First-principles data

Y2Ru2Zn (Immm, No. 71) / r²SCAN / conventional cell volume (Z = 2): 198.6 Å³